DFT results

formula & space group & case & theory & surface energy σ [J/m^2] \\
\hline
ScPd & Pm-3m & (111) surface & DFT (r2SCAN) & 1.46 \\